First-principles data

DFT-r2SCAN predicts that RbH2PO3S (Cm) has a unit cell volume (Z = 2) of 243.4 Å³.

MACE-MPA-0 (machine-learned potential) predicts that Al2 Lu1 O6 Y1 (Fm-3m) has a volume of the conventional unit cell (Z = 4) of 400.1 Å³.

DFT-PBEsol gives TiS2 (titanium disulphide) (P42/mnm) a cell volume of 113.5 Å³, a number of atoms in the cell of 6 and a volume per atom of 18.92 Å³.

rVV10 predicts that Hf2PtSe3STe2 (Cm) has a volume of the unit cell of 466.6 Å³ and a number of formula units Z of 2.

DFT-PBEsol predicts that Ag1 Cu7 O4 (P2/m) has a cell volume V (Z = 1) of 157.6 Å³.

SevenNet-0 (machine-learned potential) predicts that Al2 Au1 Ba1 Ge1 (I4mm) has a unit cell volume of 229.6 Å³ and a number of formula units Z of 2.

DFT-r2SCAN gives Pb2O3 (dilead trioxide) (P21/c) a cell volume of 313.1 Å³ and a number of formula units Z of 4.

DFT-PBEsol predicts that Ge2 Sb1 Te4 (C2/m) has a conventional cell volume of 412.4 Å³ and a number of formula units Z of 2.

B3LYP gives Dy2O3 (dysprosium sesquioxide) (Ia-3) a unit cell volume of 1222 Å³ and a number of atoms in the cell of 80.

DFT-PBE gives Fe1 Mn7 Ni8 (Fmmm) a cell volume of 789.6 Å³ and a number of atoms in the cell of 64.

DFT-r2SCAN predicts that Co5 Nb4 V1 (P4/mmm) has a volume of the unit cell (10 atoms) of 134.0 Å³.

OFR2 predicts that ScS (P63/mmc) has a unit-cell volume (Z = 2) of 70.64 Å³.

DFT-PBEsol predicts that Al1 Ni1 Sc2 (Pmm2) has a unit cell volume of 69.09 Å³ and a number of atoms in the cell of 4.

DFT-r2SCAN predicts that Fe9 Si4 Ti3 (R-3m) has a volume of the unit cell (hexagonal axes) of 533.3 Å³ and a number of atoms in the cell of 48.

DFT-r2SCAN predicts that Bi3 Ni4 Sb5 Y4 (P-4m2) has a volume of the unit cell of 368.2 Å³, a number of atoms in the cell of 16 and a volume per atom of 23.01 Å³.

DFT-r2SCAN gives Sr3RhCmO6 (R-3c) a conventional cell volume (hexagonal axes) of 959.6 Å³ and a number of atoms in the cell of 66.

PET-MAD-S 1.6 (machine-learned potential) gives Bi1 In1 Te2 (R3m) a conventional cell volume (hexagonal axes, 12 atoms) of 417.9 Å³.

DFT-r2SCAN gives B1 Ge2 Ta1 (P3m1) a unit cell volume (Z = 1) of 68.48 Å³.

MACE-MPA-0 (machine-learned potential) predicts that Ag1 Al4 Ge2 Y1 (R-3m) has a unit cell volume (hexagonal axes) of 487.6 Å³ and a number of atoms in the cell of 24.

GFN1-xTB (tight binding) gives ordered AgCl0.6Br0.4 (Immm) a cell volume of 461.8 Å³ and a number of atoms in the cell of 20.

optB88-vdW predicts that antiperovskite Ti3TlC has a unit cell volume (Z = 1) of 77.34 Å³ and a volume per atom of 15.47 Å³.

SevenNet-l3i5+D3(BJ) (machine-learned potential) predicts that O2 Sn1 Zn1 (P4mm) has a cell volume (4 atoms) of 65.72 Å³.

PET-MAD-S 1.6+D3(BJ) (machine-learned potential) predicts that In1 Sb1 Se1 Te2 (Pm) has a cell volume V (Z = 2) of 297.0 Å³.

r2SCAN+rVV10 predicts that Pt1 S4 Sn1 (P-3m1) has a volume of the unit cell of 125.7 Å³ and a number of formula units Z of 1.

DFT-PBE predicts that SmAgGe (P-62m) has a unit cell volume of 196.7 Å³ and a number of formula units Z of 3.

DFT-r2SCAN predicts that Cd3 Mg1 Zn4 Zr4 (I4mm) has a volume of the conventional unit cell of 464.7 Å³, a number of formula units Z of 2 and a volume per atom of 19.36 Å³.

GFN1-xTB (tight binding) predicts that Mo1 S2 Se2 W1 (P-6m2) (remark: doubtful: it relaxed to a cell whose proportions differ from the given one's by over 8%) has a unit cell volume (6 atoms) of 109.3 Å³.

revPBE predicts that SiPb (Fm-3m) has a unit cell volume (Z = 4) of 208.8 Å³.

vdW-DF3-opt2 predicts that As1 Cl1 Hg3 S4 (P63mc) has a volume of the unit cell of 436.0 Å³ and a number of formula units Z of 2.

DFT-PBE predicts that B33 ZrNi (Cmcm) has a cell volume of 134.5 Å³ and a number of atoms in the cell of 8.

MACE-MPA-0+D3(BJ) (machine-learned potential) gives ordered PtS1.5Se0.5 (P3m1) a unit-cell volume of 235.8 Å³ and a number of atoms in the cell of 12.

PBEsol+U gives Pd2 Si2 Sr1 (P4/nmm) a unit-cell volume of 181.0 Å³ and a number of formula units Z of 2.